DFT results

Formula  Space group  System  measured  Method  Remark  Result
Hg6Sb4O5Br8  C2/c  -  -  r2SCAN meta-GGA  -  density 5.69 g/cm³; energy above competing phases 30 meV/atom; cohesive energy 2.49 eV/atom; states at Fermi level 0.00 per eV per atom
NbAsP  C2/m, #12  -  -  r2SCAN meta-GGA  -  net moment 0.00 μB/atom
InSc2YN4  P2/m, #10  -  -  DFT (PBE)  doubtful  static permittivity 57.8
Rb4OBr2  I4/mmm, #139  -  -  r²SCAN, quasi-harmonic to first order  -  mean linear thermal expansion at 300 K by r2SCAN 42.1 10⁻⁶/K; mean Grüneisen parameter at 300 K by r2SCAN 1.72; thermal pressure coefficient at 300 K by r2SCAN 1.89 MPa/K
wurtzite ZnS  P6_3mc, #186  starting prototype: wurtzite  -  WC  doubtful: it includes the strain energy of another functional's geometry  energy relative to the zinc blende structure 2.64 meV/atom
HgSe  Fm-3m, #225  at the lattice parameters of PbSe  -  PET-OMat-S (machine-learned potential)  -  elastic constant C11 12.00 GPa; elastic constant C12 21.21 GPa; elastic constant C44 16.90 GPa
Al2AsSb  P-4m2  +2% biaxial strain in the (001) plane  -  DFT (PBEsol)  -  lowest optical phonon at the zone centre (negative if imaginary) 76.98 cm⁻¹
NbAs2  C2/m  -  -  r2SCAN meta-GGA  -  width of the hyperbolic range of photon energy 0.00 eV; chroma C* 1; lightness L* 75; redness a* 1; yellowness b* -1; share of sunlight that a flat surface absorbs 52 %
gamma-AlTi  P4/mmm, #123  (001) in-plane biaxial strain of +3%, no out-of-plane cell relaxation  unstrained AlTi (phase not stated): resistivity 48.5 μΩ cm (fused sample)  r2SCAN meta-GGA  -  lowest optical phonon at the zone centre (negative if imaginary) 262.6 cm⁻¹; resistivity from phonons at 300 K (in the basal plane) 17.56 μΩ cm; resistivity from phonons at 300 K (along c) 30.00 μΩ cm; electron-phonon coupling constant λ 0.408; electrons' mean free path at 300 K 5.295 nm
Ge2S5H2  P-1, #2  -  density 2.652 g/cm³ (triclinic, single crystal, 173 K, calculated from X-ray cell, X-ray diffraction)  r²SCAN+rVV10  -  density 2.71 g/cm³; energy above competing phases 4 meV/atom; cohesive energy 3.45 eV/atom
Fe2CoNa2O5  P2_1, #4  -  -  r2SCAN meta-GGA  -  energy of formation -1.63 eV/atom
ScLi3Sb2  P-3m1, #164  -  -  r2SCAN meta-GGA  -  density 4.34 g/cm³; energy above competing phases 11 meV/atom; cohesive energy 3.17 eV/atom; states at Fermi level 0.06 per eV per atom